- ordered Sn0.125Ge0.625Si0.25 [P3m1, no. 156]: r2SCAN+D3(BJ) unit cell volume 186.0 Å³, number of atoms in the cell 8
- scandium oxide [Immm, no. 71]: r2SCAN unit cell volume (Z = 2) 125.4 Å³
- GaAl2N3 [Imm2, no. 44]: PBEsol unit cell volume (12 atoms) 129.3 Å³, volume per atom 10.77 Å³
- HfTi2 [C2/m]: PET-MAD-S 1.6 (machine-learned potential) unit cell volume (Z = 4) 232.9 Å³, volume per atom 19.41 Å³
- IrMoO4 [P21, no. 4]: r2SCAN unit cell volume (12 atoms) 131.0 Å³
- Hf10InGa3C6Sb [P3m1, no. 156]: PBEsol unit cell volume 334.5 Å³, number of atoms in the cell 21
- In3GaSe3S [P3m1, no. 156]: PET-OMat-S+D3(BJ) (machine-learned potential) unit cell volume 218.4 Å³, number of formula units Z 1
- Sc2RuIr [Fm-3m, no. 225]: r2SCAN unit cell volume (16 atoms) 261.9 Å³
- CoAu6Al [P4/mmm, no. 123]: r2SCAN (remark: not the ground state) unit cell volume (8 atoms) 131.6 Å³
- MgBeSi2As4 [I-4, no. 82]: PET-OMAD-S (machine-learned potential) unit cell volume (16 atoms) 336.9 Å³, volume per atom 21.05 Å³
- Sn6SSe3Te2 [Pm, no. 6]: PET-OMAD-S (machine-learned potential) unit cell volume (Z = 1) 328.0 Å³
- Ag2ThAu2Se4 [C2/m, no. 12]: PBEsol unit cell volume (Z = 2) 389.4 Å³, volume per atom 21.63 Å³